Q: What does r²SCAN give for orthorhombic Gd2S3 (gadolinium sesquisulfide) [Pnma, orthorhombic]?
A: The splitting between the top valence band and the next same-spin band is 0.00 eV.

Task: estimate the PET-OMAD-S (machine-learned potential) result for CaSn2S3 [I4/mmm].
Answer: single-crystal elastic constant C44 10.34 GPa, Poisson's ratio from the Hill-averaged bulk and shear moduli 0.311, longitudinal sound velocity v_l (polycrystalline) 4.561 km/s, speed of sound (shear waves, polycrystal) 2.387 km/s and Θ_D (elastic) 278.0 K

Task: estimate the r²SCAN result for orthorhombic Na2UO4 (sodium monouranate) [Cmmm, orthorhombic].
Answer: C44 35.8 GPa, C55 16.7 GPa and C66 24.6 GPa

Q: What does r2SCAN+rVV10 with HSE06 band edges give for O on As's site in MgGa2SnAs4 [I-42m] (in the growth that favours it most)?
A: The formation energy with the Fermi level at midgap is 3.10 eV.

Q: What does MACE-MPA-0 (machine-learned potential) give for hexagonal Y4ZnC2Bi [P-6m2, hexagonal] (remark: without LO-TO splitting)?
A: The highest Γ-point phonon frequency is 329 cm⁻¹.

Q: What does r²SCAN give for monoclinic Sc2B3N5 [P21, monoclinic]?
A: The formation energy with respect to competing phases is 79 meV per atom.

Q: What does G0W0@r2SCAN give for tetragonal CaB2C2 [I4/mcm, tetragonal]?
A: The computed G0W0+SOC direct band gap is 1.62 eV and the computed ΔE_g (direct minus fundamental, SOC-corrected G0W0) is 0.63 eV.

Task: estimate the r²SCAN result for monoclinic TaNbW [C2/m, monoclinic].
Answer: E_f -0.05 eV per atom